Simulation summary

[PBEsol] In4P2NSb in R3m: unit cell volume (hexagonal axes) = 593.8 Å³, number of atoms in the cell = 24, volume per atom = 24.74 Å³
[r²SCAN] trigonal Mg3Nb6O11 in P-3m1, No. 164: conventional cell volume (20 atoms) = 236.6 Å³
[N12] hexagonal NpBr3 in P63/m, No. 176: unit-cell volume = 237.3 Å³, number of formula units Z = 2
[PET-OMat-S (machine-learned potential)] rhombohedral Pb4CdSTe4 in R3m, No. 160: cell volume V (hexagonal axes) = 968.6 Å³, number of formula units Z = 3
[r²SCAN] tetragonal HgScTe in P4/nmm, No. 129: cell volume V (Z = 2) = 148.6 Å³, volume per atom = 24.77 Å³
[LDA] GaAlAs2 in P-4m2: volume of the conventional unit cell = 178.9 Å³, number of formula units Z = 2
[PBE] trigonal GaBPSb in P3m1, No. 156: unit-cell volume (Z = 1) = 79.06 Å³
[rev-vdW-DF2] tetragonal Zr4O4TeS3 in I4mm, No. 107: cell volume V (Z = 2) = 398.6 Å³